Simulation summary

formula & space group & theory & result \\
\hline
monoclinic Br$_2$CN$_2$SrYb & Cm & DFT (r2SCAN) & volume of the unit cell (14 atoms) 300.0 Å³; volume per atom 21.43 Å³ \\
Y3GaO6 & Ia-3 & DFT (r2SCAN) & unit cell volume (Z = 8) 1090 Å³ \\
ScAlAs2 & I-42d & HSE06+D3 & conventional cell volume (Z = 4) 392.3 Å³ \\
trigonal ordered Ge$_{0.75}$Si$_{0.25}$ & P3m1 & rSCAN & cell volume V (8 atoms) 177.2 Å³ \\
orthorhombic N$_2$TaY & Pnma & DFT (r2SCAN) & volume of the unit cell 200.6 Å³; number of atoms in the cell 16 \\
B1 CaTe & - & PET-OMat-S (machine-learned potential) & unit cell volume (Z = 4) 262.1 Å³ \\
rhombohedral MgTe & R3m & DFT (r2SCAN) & unit cell volume (hexagonal axes) 608.4 Å³; number of atoms in the cell 18 \\
trigonal HgPbSSe & P3m1 & HSE06+D3 & unit cell volume (Z = 1) 108.7 Å³; volume per atom 27.18 Å³ \\
Bi2O2Te & Amm2 & DFT (r2SCAN) & unit cell volume (Z = 2) 222.7 Å³ \\
Cu2NiO4 & C2/c & r2SCAN+U & unit-cell volume (Z = 4) 271.6 Å³; volume per atom 9.700 Å³ \\
wurtzite HgSe & - & DFT-PBE & cell volume V (4 atoms) 123.4 Å³ \\
orthorhombic Ag$_2$La$_3$ & Fmmm & MACE-MPA-0 (machine-learned potential) & unit cell volume (20 atoms) 592.8 Å³; volume per atom 29.64 Å³ \\
cubic Mo$_6$PdRh & Pm-3 & OFR2 & unit cell volume (Z = 1) 121.0 Å³ \\
trigonal Al$_2$C$_4$Nb$_3$Ti$_3$ & P-3m1 & DFT-PBEsol & unit cell volume 154.1 Å³; number of atoms in the cell 12 \\
triclinic AgCuNi$_6$ & P-1 & EAM (force field) & cell volume V (8 atoms) 95.78 Å³ \\
β-O$_7$Si$_2$Y$_2$ & C2/m & DFT-PBEsol & unit-cell volume (Z = 2) 285.1 Å³ \\
AuAg3Sn4 & C2/m & DFT-PBEsol & unit cell volume (16 atoms) 365.5 Å³ \\
MgO & P42/mnm & DFT (LDA) & unit cell volume (8 atoms) 96.05 Å³ \\
tetragonal CoTi$_3$ & I-42m & DFT (r2SCAN) & volume of the unit cell 486.1 Å³; number of formula units Z 8 \\
rhombohedral BCa$_2$HN$_2$ & R-3m & DFT (LDA) & cell volume (hexagonal axes, 18 atoms) 264.6 Å³ \\
ThCr2Si2-type Co$_2$Si$_2$Sr & - & DFT (r2SCAN) & volume of the unit cell (10 atoms) 165.4 Å³; volume per atom 16.54 Å³ \\
cubic ordered Al$_{0.25}$In$_{0.75}$N & Pm-3m & rSCAN & unit cell volume (8 atoms) 93.68 Å³ \\
triclinic CP$_2$Si & P1 & DFT-PBEsol & cell volume V 245.4 Å³; number of atoms in the cell 16 \\
monoclinic Ca$_3$CuFe$_2$O$_6$ & C2/m & PET-OMat-S (machine-learned potential) & cell volume (Z = 2) 299.0 Å³ \\
monoclinic HfO$_8$TiVW & P2 & DFT-PBEsol & unit cell volume 146.6 Å³; number of atoms in the cell 12 \\
rhombohedral Pb$_4$Se$_4$SnTe & R3m & vdW-DF-C09 & unit cell volume (hexagonal axes) 891.3 Å³; number of atoms in the cell 30 \\
Si2BP & I-42d & DFT (r2SCAN) & volume of the unit cell (Z = 4) 243.2 Å³ \\
HfBeBi & Cmcm & r2SCAN+rVV10 & unit-cell volume 249.5 Å³; number of formula units Z 4 \\
CsGdTe2 & P63/mmc & r2SCAN+rVV10 & unit cell volume 315.5 Å³; number of formula units Z 2 \\
FeB-type CuYb & - & r2SCAN+rVV10 & volume of the unit cell (8 atoms) 168.5 Å³ \\
tetragonal CuZn$_2$Zr$_3$ & P4mm & r2SCAN+D3(BJ)-ATM+SOC & volume of the conventional unit cell (6 atoms) 107.5 Å³ \\
Tl3TaSe4 & I-43m & DFT (r2SCAN) & unit cell volume 507.4 Å³; number of atoms in the cell 16 \\